First-principles data

crystal	space group	theory	average DOS within approximately ±0.4 eV of the Fermi level [states/eV per atom]	spin polarization near E_F [%]	modulus of rigidity (Hill average) [GPa]	VRH Young's modulus [GPa]	maximum site-projected spin moment [μB]	polycrystalline Poisson's ratio ν (Hill average)
MnPdNi10	#12	PBEsol	1.370	-43.38	101.5	263.6	3.203	0.298